{"formula": "Sc3Ni5Cu7Cd3", "sg": "P3m1, No. 156", "xc": "DFT (r2SCAN)", "net magnetic moment [μB/formula unit]": 0.00}
{"formula": "Fe9B2As4", "sg": "I-42m", "xc": "DFT (r2SCAN)", "net magnetic moment [μB/formula unit]": 16.8}
{"formula": "As2TeSeS", "sg": "P21/c, No. 14", "xc": "optB86b-vdW", "net magnetic moment [μB/formula unit]": 0.00}
{"formula": "C3HBN", "sg": "P-3m1, No. 164", "xc": "r2SCAN+rVV10", "net magnetic moment [μB/formula unit]": 0.00}
{"formula": "FeCoPt2", "sg": "P4/mmm", "xc": "DFT (r2SCAN)", "net magnetic moment [μB/formula unit]": 5.98}
{"formula": "ZrTi3Pb2O4", "sg": "Amm2, No. 38", "xc": "DFT (r2SCAN)", "remark": "another spin order may be lower", "net magnetic moment [μB/formula unit]": 2.64}
{"formula": "SrInGeH", "sg": "P3m1, No. 156", "xc": "DFT (r2SCAN)", "net magnetic moment [μB/formula unit]": 0.00}
{"formula": "NbCo6Ag5", "sg": "Cmmm, No. 65", "xc": "DFT (r2SCAN)", "remark": "another spin order may be lower", "net magnetic moment [μB/formula unit]": 10.30}
{"formula": "TiFe3C", "sg": "Pm-3m, No. 221", "xc": "DFT (PBEsol)", "net magnetic moment [μB/formula unit]": 0.00}
{"formula": "CsAg3Se2", "sg": "P-3m1", "xc": "DFT (PBE)", "net magnetic moment [μB/formula unit]": 0.00}
{"formula": "K2TeOF4", "sg": "Cmcm, No. 63", "xc": "DFT (r2SCAN)", "net magnetic moment [μB/formula unit]": 0.00}
{"formula": "CoPt2", "sg": "Immm", "xc": "r2SCAN-L", "net magnetic moment [μB/formula unit]": 2.65}
{"formula": "CoNi2", "sg": "Fmmm", "xc": "DFT (PBEsol)", "remark": "another spin order may be lower", "net magnetic moment [μB/formula unit]": 2.88}
{"formula": "germanium arsenide (GeAs)", "sg": "I4mm, No. 107", "xc": "DFT (r2SCAN)", "net magnetic moment [μB/formula unit]": 0.00}
{"formula": "KLaGe", "sg": "Pnma, No. 62", "xc": "DFT (r2SCAN)", "net magnetic moment [μB/formula unit]": 0.00}
{"formula": "Fe3Ga2Ge", "sg": "P6/mmm, No. 191", "xc": "DFT (r2SCAN)", "remark": "the magnetic order is undecided", "net magnetic moment [μB/formula unit]": 5.80}
{"formula": "Cd2AuInTe4", "sg": "Pmn21, No. 31", "xc": "r2SCAN+rVV10", "net magnetic moment [μB/formula unit]": 0.00}
{"formula": "MgZnPbMnO6", "sg": "R3, No. 146", "xc": "HLE17", "remark": "another spin order may be lower", "net magnetic moment [μB/formula unit]": 3.0}
{"formula": "CsScTe2", "sg": "I-42d, No. 122", "xc": "DFT (r2SCAN)", "net magnetic moment [μB/formula unit]": 0.00}
{"formula": "Bi7Ga16CrS32", "sg": "I4", "xc": "DFT (r2SCAN)", "remark": "the magnetic order is undecided", "net magnetic moment [μB/formula unit]": 3.00}
{"formula": "NiFe7N2", "sg": "P4/mmm", "xc": "DFT (r2SCAN)", "remark": "another spin order may be lower", "net magnetic moment [μB/formula unit]": 19.59}
{"formula": "Ca2CoAlO6", "sg": "C2/m, No. 12", "xc": "hybrid DFT (HSE06)", "remark": "another spin order may be lower", "net magnetic moment [μB/formula unit]": 2.0}
{"formula": "stishovite (silica)", "sg": "P42/mnm, No. 136", "xc": "r2SCAN0", "net magnetic moment [μB/formula unit]": 0.00}
{"formula": "ZnBeGe2N4", "sg": "I-4, No. 82", "xc": "DFT (r2SCAN)", "net magnetic moment [μB/formula unit]": 0.00}
{"formula": "Ni2Zn11", "sg": "I-43m, No. 217", "xc": "DFT (r2SCAN)", "net magnetic moment [μB/formula unit]": 0.00}
{"formula": "Sr3Co2O4Cl2", "sg": "I4/mmm, No. 139", "xc": "r2SCAN+U", "net magnetic moment [μB/formula unit]": 0.00}
{"formula": "chromium silicon telluride (CrSiTe3)", "sg": "R-3, No. 148", "xc": "DFT (PBE)", "net magnetic moment [μB/formula unit]": 3.0}
{"formula": "ScMo2N3", "sg": "C2/m, No. 12", "xc": "DFT (r2SCAN)", "net magnetic moment [μB/formula unit]": 0.00}
{"formula": "Ca4Ni7Ge6", "sg": "Im-3m", "xc": "DFT (r2SCAN)", "net magnetic moment [μB/formula unit]": 0.00}
{"formula": "Ru8Si7As", "sg": "Pm-3m", "xc": "DFT (r2SCAN)", "net magnetic moment [μB/formula unit]": 0.00}
{"formula": "Na2Ag2Sn", "sg": "R-3m, No. 166", "xc": "DFT (PBEsol)", "net magnetic moment [μB/formula unit]": 0.00}
{"formula": "CoRuGaAl", "sg": "F-43m, No. 216", "xc": "DFT (r2SCAN)", "net magnetic moment [μB/formula unit]": 0.00}